{"compound": "Ca-Ag-Ga compound Ca3AgGa2", "space_group": "P4/mmm", "method": "r2SCAN", "optical absorption per unit volume of a small spherical particle in water between 400 and 700 nm [μm²/μm³]": 33, "optical absorption per unit volume of a small spherical particle in water between 700 and 1350 nm [μm²/μm³]": 4.8}
{"compound": "Ba2Sr2TiCoO8", "space_group": "Amm2", "method": "SOGGA", "remark": "doubtful: it includes the strain energy of another functional's geometry", "formation energy per atom [eV per atom]": -2.58}
{"compound": "ordered LiI0.25Cl0.75", "space_group": "Pmn2_1", "method": "r²SCAN+SOC", "magnitude of the valence-band spin splitting [meV]": 0.00, "spin-splitting energy ΔE (CB) [meV]": 0.00}
{"compound": "sodium calcium bismuth hydride Na2CaBiH", "space_group": "P4/mmm", "method": "r2SCAN", "ΔE_hull [meV atom⁻¹]": 23, "energy of cohesion [eV per atom]": 2.41, "D_calc [g/cm^3]": 4.37, "formation energy E_f calculated with spin–orbit coupling (SOC) [eV per atom]": -0.622}
{"compound": "hafnium manganese aluminum boride Hf2Mn5AlB2", "space_group": "P4/mbm", "method": "r2SCAN", "magnetic moment [μ_B/atom]": 0.92}
{"compound": "ZrSeS/ZrSe2 heterobilayer", "method": "HSE06 with r²SCAN's spin-orbit shift", "calculated E_g(ZrSe2) [eV]": 1.08, "calculated E_g(ZrSeS) [eV]": 1.38}
{"compound": "Nb-Pd-Cu compound NbPd2Cu2", "space_group": "C2/m", "method": "r2SCAN", "Drude plasma frequency [eV]": 3.47, "v_F,rms [×10⁵ m/s]": 4.44, "ρλ [×10⁻¹⁶ Ω m²]": 19.6, "smallest intraband plasma frequency [eV]": 2.31, "plasma frequency along the direction where it is highest [eV]": 4.08, "best-axis ρλ [×10⁻¹⁶ Ω m²]": 14.4}
{"compound": "Mg2SnSiAs4", "space_group": "I-4", "method": "r²SCAN+rVV10", "heat capacity per unit mass at constant volume and 298 K [kJ/(kg K)]": 0.366}
{"compound": "C17H15ClO5", "space_group": "P-1", "method": "HSE06", "calculated bandgap [eV]": 3.25}
{"compound": "Hf-Nb-Ga compound Hf2NbGa", "space_group": "P4/mmm", "method": "r2SCAN", "density of states at the Fermi energy [per eV per atom]": 0.94}
{"compound": "NiAu2Zn4", "space_group": "I4/mmm", "method": "r2SCAN", "mean Bader charge on nickel atoms [e]": -0.38, "mean Bader charge on gold atoms [e]": -0.60, "mean Bader charge on zinc atoms [e]": 0.40}
{"compound": "La6GeSe4", "space_group": "Cmcm", "method": "r²SCAN+rVV10", "V_zz at the Ge nucleus [×10²¹ V/m²]": -7.19, "asymmetry parameter η of the Ge EFG tensor": 0.73, "abs(C_Q) for Ge [MHz]": 34.1, "highest nuclear quadrupole resonance frequency of germanium [MHz]": 5.43}
{"compound": "V-Ni-In compound VNi9In2", "space_group": "P4/mmm", "method": "r2SCAN", "magnetic moment [μ_B/atom]": 0.06}
{"compound": "LaCo3SiB", "space_group": "P6/mmm", "method": "r2SCAN", "V_zz at the Co nucleus [×10²¹ V/m²]": 1.11, "asymmetry parameter η of the Co EFG tensor": 0.47, "abs(C_Q) for Co [MHz]": 11.3, "highest nuclear quadrupole resonance frequency of cobalt [MHz]": 2.36, "V_zz at the Si nucleus [×10²¹ V/m²]": -3.62, "asymmetry parameter η of the Si EFG tensor": 0.00}
{"compound": "magnesium manganese selenide MgMn5Se6", "space_group": "C2/m", "method": "r2SCAN", "per-atom electron population of the occupied Mn(3d) states": 5.3, "mean energy of the filled manganese 3d states measured from the valence band edge [eV]": -3.05, "per-atom electron population of the occupied Se(4p) states": 5.2, "mean energy of the filled selenium 4p states measured from the valence band edge [eV]": -3.09}
{"compound": "barium oxide BaO3", "space_group": "Aea2", "method": "PBE0", "average volume per atom [Å^3/atom]": 17.0}